First-principles data

r2SCAN+rVV10 with HSE06 band edges gives magnesium-site aluminum (Al_Mg) in tetragonal ordered Mg₀.₂Cd₀.₈S in #82 (optimal growth conditions for forming the defect) a defect formation energy at the valence band maximum (q = +1) of -2.12 eV and a defect formation energy at the valence band maximum (q = 0) of 0.43 eV.

r2SCAN with HSE06 band edges predicts that arsenic-site silicon (Si_As) in monoclinic zinc diarsenide (at (0.39, 0.58, 0.72), Wyckoff 4e, for the growth condition that minimizes the defect's E_f) has a defect formation energy at the valence band maximum (q = 0) of 1.40 eV and a defect formation energy at the valence band maximum (q = -1) of 1.43 eV.

r2SCAN+rVV10 with HSE06 band edges gives the barium self-interstitial (Baᵢ) in monoclinic Ba₃P₂Se₈ in #14 (optimal growth conditions for forming the defect) (remark: further charges may be stable) a defect formation energy at the valence band maximum (q = +2) of 1.22 eV and a defect formation energy at the valence band maximum (q = 0) of 3.65 eV.